Calculated properties

We ran r²SCAN+U on Mn11ZnO16 (C222) and found that its gap slope with pressure is -16.4 meV/GPa, its calculated gap slope with log volume is 2.34 eV, its log moment slope with log volume is 0.19 and its hydrostatic bulk modulus is 143 GPa.